Eliashberg theory (on r²SCAN's linear response, with PBEsol's spin-orbit correction) run on Mg2HfZr2 (space group I4/mmm, no. 139) finished: r2SCAN electronic specific heat coefficient γ, including any spin-orbit correction = 9.95 mJ/(mol K²), anisotropic Eliashberg Tc (r2SCAN, with any spin-orbit correction) = 0.1 K, electron-phonon coupling constant λ = 0.35, Tc (isotropic Migdal–Eliashberg) = 0.0 K, λ⟨ω²⟩ (r2SCAN, with any SOC correction) = 96 meV², Allen-Dynes logarithmic average frequency ωln (r2SCAN, any SOC correction included) = 14.0 meV
r²SCAN with the coupling to phonons run on YZr2N3 (space group P-3m1, no. 164), spin-orbit: if heavy finished: r2SCAN electronic specific heat coefficient γ, including any spin-orbit correction = 5.89 mJ/(mol K²)
r²SCAN with the coupling to phonons run on Y2Mg3Zn3 (space group R3m, no. 160) finished: r2SCAN electronic specific heat coefficient γ, including any spin-orbit correction = 8.61 mJ/(mol K²)
r²SCAN with the coupling to phonons run on Ti3Ru (space group Immm) finished: r2SCAN electronic specific heat coefficient γ, including any spin-orbit correction = 16.31 mJ/(mol K²)
r²SCAN with the coupling to phonons run on Be3Al5B4 (space group P-43m, no. 215), spin-orbit: if heavy finished: r2SCAN electronic specific heat coefficient γ, including any spin-orbit correction = 6.24 mJ/(mol K²)
r²SCAN with the coupling to phonons run on Ho5ZnSe4 (space group I4/m, no. 87) finished: r2SCAN electronic specific heat coefficient γ, including any spin-orbit correction = 9.63 mJ/(mol K²)
r²SCAN with the coupling to phonons run on Sc5Zr2TiN8 (space group I4/mmm, no. 139), spin-orbit: if heavy finished: r2SCAN electronic specific heat coefficient γ, including any spin-orbit correction = 10.92 mJ/(mol K²)
Eliashberg theory (on r²SCAN's linear response, with PBEsol's spin-orbit correction) run on Ac4N3 (space group R-3m, no. 166) finished: r2SCAN electronic specific heat coefficient γ, including any spin-orbit correction = 9.15 mJ/(mol K²), anisotropic Eliashberg Tc (r2SCAN, with any spin-orbit correction) = 0.4 K, electron-phonon coupling constant λ = 0.40, Tc (isotropic Migdal–Eliashberg) = 0.3 K, clean-limit London penetration depth (r2SCAN, with any spin-orbit correction) = 83 nm, clean-limit coherence length (r2SCAN, with any SOC correction) = 1699 nm
r²SCAN with the coupling to phonons run on Ti4GaAl5 (space group P4/m, no. 83) finished: r2SCAN electronic specific heat coefficient γ, including any spin-orbit correction = 17.60 mJ/(mol K²)
Eliashberg theory (on r²SCAN's linear response, with PBEsol's spin-orbit correction) run on Nb3W2Mo4 (space group P-3m1, no. 164) finished: r2SCAN electronic specific heat coefficient γ, including any spin-orbit correction = 11.74 mJ/(mol K²), anisotropic Eliashberg Tc (r2SCAN, with any spin-orbit correction) = 0.0 K, electron-phonon coupling constant λ = 0.24, Tc (isotropic Migdal–Eliashberg) = 0.0 K, λ⟨ω²⟩ (r2SCAN, with any SOC correction) = 134 meV², Allen-Dynes logarithmic average frequency ωln (r2SCAN, any SOC correction included) = 21.4 meV
r²SCAN with the coupling to phonons run on RuCu7H6 (space group Fm-3m), spin-orbit: if heavy finished: r2SCAN electronic specific heat coefficient γ, including any spin-orbit correction = 10.67 mJ/(mol K²)
r²SCAN with the coupling to phonons run on TbPdCu4 (space group F-43m, no. 216) finished: r2SCAN electronic specific heat coefficient γ, including any spin-orbit correction = 13.15 mJ/(mol K²)